Calculated properties

r²SCAN gives Ba4 F4 Ga2 Mn1 S6 (Cmce, #64) a total spin moment of 0.00 μB per formula unit. r²SCAN predicts that As3 La2 Na1 Pt3 (R-3c, #167) has a total spin moment of 0.00 μB per formula unit. r2SCAN+U predicts that epsilon-diiron trioxide has a total spin moment of 0.00 μB per formula unit. r2SCAN+rVV10 gives Nd1 Te4 Tl1 (P4/nbm, #125) (remark: 4f moments left out) a total spin moment of 0.00 μB per formula unit. r²SCAN predicts that Pd9 Ta1 Y2 (P4/mmm, #123) has a total spin moment of 0.00 μB per formula unit. r²SCAN predicts that C4 Fe1 Sc3 (Immm, #71) has a total spin moment of 0.50 μB per formula unit. r²SCAN gives Al1 Au1 Ce1 (Pnma, #62) a total spin moment of 1.19 μB per formula unit. LDA predicts that calcium indium sulfide (CaIn2S4) (P-3m1, #164) has a total spin moment of 0.00 μB per formula unit. r2SCAN+rVV10 predicts that O5 Pb2 Zr1 (P212121, #19) has a total spin moment of 0.00 μB per formula unit. r²SCAN gives sodium auride (NaAu) (Pm-3m, #221) a total spin moment of 0.00 μB per formula unit. GGA-PBE gives Ag1 O3 Pa1 (I41/amd, #141) a total spin moment of 0.00 μB per formula unit. r²SCAN predicts that Al1 K3 O8 V2 (P-3m1, #164) has a total spin moment of 0.00 μB per formula unit. GGA-PBE gives Co1 Fe14 Ni1 (Pm-3m, #221) (remark: another spin order may be lower) a total spin moment of 36.0 μB per formula unit. r²SCAN gives Ru8 Sc2 Ta5 V1 (I4/mmm, #139) (remark: another spin order may be lower) a total spin moment of 2.42 μB per formula unit. r²SCAN gives P2 Pt8 Y1 (C2/m, #12) a total spin moment of 0.00 μB per formula unit. r²SCAN gives Ge1 P2 Sr1 (I-42d, #122) a total spin moment of 0.00 μB per formula unit. mBJ gives Fe2 O6 Pb1 Sn1 (R3, #146) a total spin moment of 0.00 μB per formula unit. r2SCAN+U predicts that Ca1 Fe2 Na2 O5 (P-1, #2) has a total spin moment of 0.00 μB per formula unit. HSE gives Ca6VS4O4 (I4/mmm) (remark: another spin order may be lower) a total spin moment of 1.00 μB per formula unit. r²SCAN predicts that Cs1 Pb5 Pd3 (P6/mmm, #191) has a total spin moment of 0.00 μB per formula unit. r²SCAN gives Al1 Ti1 Y2 (Fm-3m, #225) a total spin moment of 0.00 μB per formula unit. PBEsol+SOC predicts that TaMnNi3Rh3 (Amm2) (remark: another spin order may be lower) has a total spin moment of 4.35 μB per formula unit. GGA-PBE predicts that Ga2 Ni6 Si1 (P-62m, #189) has a total spin moment of 0.00 μB per formula unit. GGA-PBE predicts that cubic zinc fluorozirconate has a total spin moment of 0.00 μB per formula unit. r²SCAN gives Fe1 Ta2 W1 (Fm-3m, #225) (remark: the magnetic order is undecided) a total spin moment of 0.00 μB per formula unit. r²SCAN predicts that Fe1 Hf1 Ir1 Ti1 (F-43m, #216) has a total spin moment of 0.97 μB per formula unit. r2SCAN+rVV10 predicts that Mo1 O5 Te1 (C2, #5) has a total spin moment of 0.00 μB per formula unit. GGA-PBEsol gives Re1 Si1 Ti2 (Ama2, #40) a total spin moment of 0.00 μB per formula unit. HSE gives ilmenite-type manganese metagermanate (R-3, #148) a total spin moment of 0.00 μB per formula unit. GGA-PBEsol predicts that Cd2 Cr1 O4 (Fmmm, #69) (remark: not the ground state) has a total spin moment of 0.00 μB per formula unit. r²SCAN gives CaSO4 (I41/a) a total spin moment of 0.00 μB per formula unit. r²SCAN gives Ba1 F2 H1 Mn1 O2 P1 Sm2 (R3m, #160) (remark: 4f moments left out) a total spin moment of 0.00 μB per formula unit.